Simulation summary

| crystal | space group | theory | remark | net moment per formula unit [μB] |
|---|---|---|---|---|
| ZrTi2O3 | P-62m, no. 189 | r²SCAN+U | - | 0.00 |
| MnZnF4 | P-1, no. 2 | r²SCANh | not the ground state | 5.00 |
| α-Y2TiO5 | - | r2SCAN | - | 0.00 |
| Bi2UO6 | C2/m, no. 12 | r2SCAN | - | 0.00 |